Calculated properties

| Formula | Space group | Theory | Longest Ge–X distance (X = first-shell neighbor) [Å] |
|---|---|---|---|
| Si8C2SnGe5 | Fmm2, orthorhombic | r²SCAN | 2.364 |